Simulation summary

| Compound | Space group | Case | Functional | Result |
|---|---|---|---|---|
| (101)-oriented tetragonal Ge3 Ti4 W1 surface | I4/mcm | 4.5-Å-thick slab | r2SCAN | density of electronic states g(E) within roughly 0.2 eV on either side of the Fermi level 0.882 states/eV per atom |
| orthorhombic Al3 Ca4 Zn1 | Pmm2 | - | r2SCAN | stiffness matrix element C11 26.6 GPa; stiffness matrix element C12 27.5 GPa; stiffness matrix element C13 27.3 GPa; stiffness matrix element C22 95.3 GPa; stiffness matrix element C23 22.0 GPa; stiffness matrix element C33 68.9 GPa |